First-principles data

Crystal	Space group	Functional	Absorption of a small sphere in water (400 to 700 nm) [μm²/μm³]	Absorption of a small sphere in water (700 to 1350 nm) [μm²/μm³]
La4Pd12Cu	Im-3m	r2SCAN	9.8	4.7
Zr2Pt9Al	P4/mmm, No. 123	r2SCAN	8.1	2.5
SmFeB4	Pbam, No. 55	r2SCAN	15	5.6
Ca4ScS5	I4/mmm, No. 139	r2SCAN	1.2	15
Ca2MgRh2In3	Cm, No. 8	r2SCAN	22	5.6
MgRh4Ir3	C2/m, No. 12	r2SCAN	8.5	1.8
LaNbSi3	P63/mmc	r2SCAN	9.5	4.6
ScTi2AlC	P4/mmm, No. 123	r2SCAN	11	3.6
Mg3IrCu2In3	P-62m, No. 189	r2SCAN	14	3.1
Hf2V3Ru	R-3m, No. 166	r2SCAN	11	2.9
HfTiSi2	Pmc2_1, No. 26	r2SCAN	14	5.1
WO2I2	P4/mmm, No. 123	r²SCAN+rVV10	31	3.8
La2SeS	R-3m	r²SCAN+rVV10	39	11
TiW3	Fm-3m, No. 225	r2SCAN	12	5.2
La5Pd5Ag2	C2/m, No. 12	r2SCAN	19	7.3
ThBeSn	P6_3/mmc, No. 194	r2SCAN	15	4.9
K6HgO2	P-31m, No. 162	r²SCAN+rVV10	20	23
Ta3Nb4W2	C2/m, No. 12	r2SCAN	13	5.1
Ca2Ag3AuGa4	P-4m2	r2SCAN	31	3.4
Ni5InAl4	P4/mmm, No. 123	r2SCAN	19	10
WFe4Al	F-43m, No. 216	r2SCAN	10	3.6
YCuBC	P4/nmm	r2SCAN	18	9.2
Co2Sn3	P63/mmc	r2SCAN	12	4.4
YIr2Al3	P6/mmm, No. 191	r2SCAN	20	5.9